Ni4RhZn5 intermetallic [No. 123] by DFT (r2SCAN) => bulk modulus 175 GPa
thallium uranium fluoride (TlUF6) [No. 148] by HISS (remark: doubtful) => bulk modulus 9 GPa
rhodium arsenide (Rh2As) [No. 62] by DFT (r2SCAN) => bulk modulus 205 GPa
ThRhAs [F-43m], on the lattice of ThRhSb by DFT-PBEsol => bulk modulus 85 GPa
MgMnGe [P4/nmm] by DFT (r2SCAN) => bulk modulus 68 GPa
LiCo(SO4)F [P-1] by r²SCAN+U => bulk modulus 67 GPa
SmRh3C [Pm-3m] by DFT (r2SCAN) => bulk modulus 208 GPa
Ca5Pd6Si6 [Im-3m] by DFT (r2SCAN) => bulk modulus 86 GPa